Calculated properties

With r²SCAN+U shifted to the HSE06 gap, we obtain for Sr3LaFe2O8 (Amm2) a n (E ∥ a, λ = 589 nm) of 0.92, a refractive index along the b axis at 589 nm of 0.89 and a refractive index along the c axis at 589 nm of 2.40.
With r²SCAN+U shifted to the HSE06 gap, we obtain for YbNiO3 (P21/c, monoclinic) a refractive index along the b axis at 589 nm of 2.37, a refractive index at 589 nm normal to the ab plane of 2.53 and a n (E ∥ a, λ = 589 nm) of 2.60.
With r²SCAN shifted to the HSE06 gap, we obtain for Ga2AlN3 (Imm2, orthorhombic) a n (E ∥ a, λ = 589 nm) of 2.20, a refractive index along the b axis at 589 nm of 2.21 and a refractive index along the c axis at 589 nm of 2.21.
Calculations on CoAsO4 (I41md, tetragonal) with r²SCAN+U shifted to the HSE06 gap yield a real part of the refractive index at 589 nm with the electric field perpendicular to c of 2.26 and a refractive index along the c axis at 589 nm of 2.44.
Calculations on Tl2TeBr2Cl4 (I4/m, tetragonal) with r²SCAN+rVV10 shifted to the HSE06 gap yield a real part of the refractive index at 589 nm with the electric field perpendicular to c of 2.38 and a refractive index along the c axis at 589 nm of 2.59.
Calculations on La3TaO7 (Cmmm, orthorhombic) with r²SCAN shifted to the HSE06 gap yield a n (E ∥ a, λ = 589 nm) of 2.06, a refractive index along the b axis at 589 nm of 2.07 and a refractive index along the c axis at 589 nm of 2.09.
With r²SCAN shifted to the HSE06 gap, we obtain for Cu3NbSe2S2 (Cmm2, orthorhombic) a n (E ∥ a, λ = 589 nm) of 2.92, a refractive index along the b axis at 589 nm of 2.84 and a refractive index along the c axis at 589 nm of 2.86.
With r²SCAN+rVV10 shifted to the HSE06 gap, we obtain for K4SrP2S8 (Ibam, orthorhombic) a n (E ∥ a, λ = 589 nm) of 2.06, a refractive index along the b axis at 589 nm of 2.11 and a refractive index along the c axis at 589 nm of 2.06.
With r²SCAN+rVV10 shifted to the HSE06 gap, we obtain for K2TlAsCl6 (R3, rhombohedral) a real part of the refractive index at 589 nm with the electric field perpendicular to c of 2.12 and a refractive index along the c axis at 589 nm of 2.10.
Calculations on RbAg5Cl8 (P-1, triclinic) with r²SCAN+rVV10 shifted to the HSE06 gap yield a n(589 nm) at 46° from the b axis of 0.65, a refractive index (589 nm, 22° from c) of 1.27 and a refractive index for 589 nm light polarised at an angle of 33° to the a-axis of 1.88.
Calculations on BiInTeS2 (P21/m, monoclinic) with r²SCAN shifted to the HSE06 gap + spin-orbit coupling yield a refractive index (589 nm, 25° from c) of 3.97, a refractive index for 589 nm light polarised at an angle of 19° to the a-axis of 4.69 and a refractive index along the b axis at 589 nm of 4.68.
With r²SCAN shifted to the HSE06 gap, we obtain for CaMgS2 (P4/mmm, tetragonal) a real part of the refractive index at 589 nm with the electric field perpendicular to c of 2.33 and a refractive index along the c axis at 589 nm of 2.32.